First-principles data

When the (001) surface of CaMgP2O7 (P-1) (ending in 2 O over O) is calculated with r²SCAN, the energy of filled surface states above the top of the valence band is 0.30 eV and the direction-averaged surface stress (tensile positive) is 1.7 N/m.
We ran r²SCAN on Ta₂Nb₂AuC₃ (P6₃/mmc) and found that its atomic volume is 13.0 Å3/atom.
We ran r²SCAN on Ni₂RuIr₂ (Immm) and found that its Ni-projected spin moment magnitude from a calculation with spin-orbit coupling is 0.49 μ_B, its Ir-projected spin moment magnitude from a calculation with spin-orbit coupling is 0.15 μ_B and its net spin magnetic moment including spin–orbit interaction is 1.19 μB per formula unit.
We ran r²SCAN+rVV10 on TlYMnSe₃ (Cmcm) and found that its energy above the ground-state hull is 34 meV per atom, its crystal binding energy relative to isolated atoms is 4.39 eV/atom, its mass density is 6.02 g/cm³ and its E_form (SOC) is -1.320 eV/atom.
When Ga2MoO6 (P42/mnm) is calculated with strained cells' stresses (r²SCAN), the longitudinal modulus used as AMSET input is 358 GPa.
We ran r²SCAN on Ca₂Ni₄Sb₃As (P4̄m2) and found that its As quadrupolar coupling magnitude is 91.2 MHz and its highest-frequency As NQR line is 45.6 MHz.
When the (101̄1) facet of GaRhF₆ (R3̄) (outermost layer a half-occupied layer of Ga, subsurface F, from the bulk band edges) is calculated with r²SCAN, the valence band maximum below the vacuum level is 7.07 eV.
When a neutral oxygen-site vacancy in SrZrTeO₆ (P312) (27-atom cell, μi = μi(pure element)) is calculated with HSE06 (remark: doubtful: it includes the strain energy of another functional's geometry), the E_f is 3.19 eV.
We ran r²SCAN on PaMoO₅ (C2/c) and found that its effective mass of electrons is 4.40 m_0.
We ran HSE06 on NbMoN (P4/nmm) and found that its calculated bandgap is 0.00 eV.
We ran r²SCAN on spinel magnesium indium sulfide and found that its electric field gradient (EFG) Vzz at magnesium nuclei is 0.00 ×10²¹ V/m², its electric field gradient (EFG) Vzz at indium nuclei is -0.88 ×10²¹ V/m², its EFG asymmetry parameter η at the In site is 0.00, its In quadrupolar coupling magnitude is 16.4 MHz, its highest-frequency In NQR line is 2.73 MHz and its electric field gradient (EFG) Vzz at sulfur nuclei is -0.22 ×10²¹ V/m².
When Na2ZnCoF6 (P21/c) is calculated with r²SCAN+U, the hole effective mass at 7° from the c* axis is 18 m_0, the hole effective mass along b is 31 m_0 and the effective hole mass along a direction 7° from the a axis is 36 m_0.
When CrIr₂Ni₉ (P4/mmm) is calculated with r²SCAN, the isotropic aggregate VS is 2.967 km/s and the Debye temperature from elastic constants is 436.8 K.
We ran r²SCAN+rVV10 on KAsP2S6 (P21) and found that its formation energy per atom is -0.52 eV/atom.
We ran r²SCAN on CaSc2Zn3 (P4/mmm) and found that its bare plasma frequency ωpl is 4.01 eV, its root mean square (RMS) electron velocity on the Fermi surface is 4.43 ×10⁵ m/s, its ρλ is 14.2 ×10⁻¹⁶ Ω m², its ωp,min is 2.81 eV, its highest plasma frequency ωp in any direction is 4.49 eV and its resistivity–mean free path product along the best axis is 11.9 ×10⁻¹⁶ Ω m².
We ran HSE06 on ZnSn(BO₃)₂ (R3̄) and found that its formation energy per atom is -2.08 eV/atom.
When RbVF3 (Pm-3m) (at 300 K) is calculated with r²SCAN+U, the median MFP of heat-carrying phonons is 5.4 nm, the median velocity of the phonons responsible for heat conduction is 2.8 km/s and the thermal-conductivity-weighted median phonon lifetime is 1.8 ps.
When the (101) facet of AgHg₂AlSe₄ (I4̄2m) is calculated with r²SCAN (remark: perhaps lowered by a distortion), the surface energy σ is 0.23 J m⁻².
We ran r²SCAN on Sr2NiSi3 (Pmm2) and found that its (ρλ)_max (worst transport axis) is 33.4 ×10⁻¹⁶ Ω m².
When Rb₂CaCrCl₆ (I4/mmm) is calculated with r²SCAN+U+rVV10, the formation energy per atom is -2.15 eV/atom.
We ran r²SCAN on Pt₃Zn₈ (C2/m) and found that its second-order elastic constant C44 is 87.7 GPa, its second-order elastic constant C55 is 53.5 GPa, its second-order elastic constant C66 is 66.6 GPa, its second-order elastic constant C15 is -14.9 GPa, its second-order elastic constant C25 is -22.6 GPa and its second-order elastic constant C35 is 25.8 GPa.
We ran r²SCAN on La₂Zn₃Sn₃ (Pmmm) and found that its density of states at the Fermi level is 0.44 per eV per atom.
When the (11-20) surface of PdNiF2 (R-3m) (4.3 Å film) is calculated with r²SCAN, the calculated bandgap is 0.00 eV.
We ran r²SCAN on BaAu₂GaAl (P4/nmm) and found that its occupation n_4p per Ga atom is 2.3, its band center ε_4p − EF of occupied Ga states is -2.76 eV, its occupation n_3p per Al atom is 2.5 and its band center ε_3p − EF of occupied Al states is -3.01 eV.
When CsMnMo₂O₈ (C2/m) is calculated with r²SCAN+U, the hole effective mass at 7° from the a* axis is 12 m_0 and the hole effective mass along b is 39 m_0.
When amorphous Mo₃₆W₆₄ is calculated with r²SCAN (remark: a learned potential made the glass; some cells are partly ordered), the vibrational specific heat (harmonic, T = 100 K) is 0.113 J g⁻¹ K⁻¹, the vibrational specific heat (harmonic, T = 150 K) is 0.137 J g⁻¹ K⁻¹, the vibrational specific heat (harmonic, T = 200 K) is 0.148 J g⁻¹ K⁻¹, the vibrational specific heat (harmonic, T = 250 K) is 0.153 J g⁻¹ K⁻¹, the vibrational specific heat (harmonic, T = 300 K) is 0.156 J g⁻¹ K⁻¹ and the vibrational specific heat (harmonic, T = 400 K) is 0.160 J g⁻¹ K⁻¹.
We ran r²SCAN on La₃PdN (Pnma) and found that its La 5d PDOS at EF (states/eV/La atom) is 1.05, its La 4f PDOS at EF (states/eV/La atom) is 0.078, its Pd 4d PDOS at EF (states/eV/Pd atom) is 0.19 and its N 2p PDOS at EF (states/eV/N atom) is 0.070.
When the (010) facet of Ni₃Sn(PO₄)₄ (Pm) (outermost layer O, subsurface O and NiSnP₂O₄) is calculated with r²SCAN, the work function Φ is 7.11 eV.
We ran HSE06 on C₁₂H₉BrO (Cc) and found that its calculated minimum direct band gap is 4.39 eV and its calculated E_gap with SO coupling is 4.36 eV.
We ran r²SCAN+rVV10 on Ca₂YbSbBr₃ (P4/mmm) and found that its nearest-neighbour bond length d(Ca–Br) is 3.02 angstrom, its nearest-neighbour bond length d(Ca–Sb) is 3.02 angstrom and its nearest-neighbour bond length d(Yb–Br) is 3.02 angstrom.
We ran r²SCAN+rVV10 with HSE06 band edges on orthorhombic Ba₂ZnSb₂(010) on top of tetragonal Ca₄P₂O(001) and found that its VBM of the film relative to the substrate is 0.94 eV and its CBM of the film relative to the substrate is -0.48 eV.
We ran r²SCAN on Pd2Pt (P-3m1) (remark: metallic, and in good metals electrons carry most of the heat) and found that its Wiedemann–Franz estimate of κe at T = 300 K is 70 W m-1 K-1, its K/μ is 3.52, its longitudinal sound velocity vL is 4.38 km/s, its transverse speed of sound is 1.99 km/s, its average sound speed v_avg is 2.24 km/s, its Debye characteristic temperature is 270 K and its minimum lattice thermal conductivity is 0.76 W m-1 K-1.